## ZnCN2 (I-42d), Al on Zn's site
r²SCAN with HSE06 band edges results
remark: further charges may be stable
free-to-bound emission linewidth at 300 K (hole capture in charge state 0): 1.03 eV

## orthorhombic zinc germanium nitride (Pna21), substitutional carbon on the nitrogen site (CN), site 4a at 0.1 0.14 0.39
r²SCAN with HSE06 band edges results
free-to-bound emission linewidth at 300 K (electron capture in charge state 0): 0.45 eV

## RhSbSe (P213), Se vacancy
r²SCAN with HSE06 band edges results
free-to-bound emission linewidth at 300 K (electron capture in charge state +1): 0.25 eV

## ZnRh2Se4 (Fd-3m), Mn on Rh's site
r²SCAN with HSE06 band edges results
free-to-bound emission linewidth at 300 K (electron capture in charge state +1): 0.18 eV

## KNaTe (Pnma), Te vacancy
r²SCAN+rVV10 with HSE06 band edges results
remark: further charges may be stable
free-to-bound emission linewidth at 300 K (electron capture in charge state +2): 0.41 eV

## triclinic Hf2ON2 (P1), hafnium vacancy (VHf), site 1a at 0.3 0.04 0.75
r²SCAN with HSE06 band edges results
remark: further charges may be stable
free-to-bound emission linewidth at 300 K (electron capture in charge state +2): 0.69 eV

## α-BeI2 (Ibam), O on I's site
r²SCAN+rVV10 with HSE06 band edges results
remark: further charges may be stable
free-to-bound emission linewidth at 300 K (electron capture in charge state 0): 0.60 eV

## cristobalite-like germanium diselenide (I-42d), antisite selenium on the germanium sublattice (SeGe)
r²SCAN+rVV10 with HSE06 band edges results
free-to-bound emission linewidth at 300 K (hole capture in charge state -1): 0.39 eV